DFT results

## RbTlCuBr6 (P1, #1)
r2SCAN+U+rVV10 results
average net Bader charge per Rb atom: 0.86 e
average net Bader charge per Tl atom: 1.16 e
average net Bader charge per Cu atom: 0.81 e
average net Bader charge per Br atom: -0.47 e

## yttrium platinum borocarbide (YPt2B2C) (I4/mmm, #139)
PBEsol + spin-orbit coupling results
electron–phonon coupling constant λ: 1.28
Σλ_ν/λ for the three lowest phonon branches (ν = 1–3): 43 %
superconducting critical temperature Tc: 18 K
anisotropic Tc: 19 K
McMillan Tc: 18 K
critical temperature Tc estimated with the Allen–Dynes equation: 20 K
experiment: superconducting temperature 10 K (LuNi2B2C type)

## Ca2NAt (R-3m, #166)
r2SCAN results
E_above_hull: 0.0 meV per atom
density ρ: 5.29 g/cm3
formation energy with SOC: -1.167 eV/atom

## Mg2CrBr6 (C2/m)
r2SCAN+U+rVV10 results
formation energy per atom: -1.45 eV/atom